Calculated properties

According to PBEsol+DMFT, tetragonal NiMgZn₅ (P4/mmm, No. 123) has a calculated electronic band gap of 0.00 eV.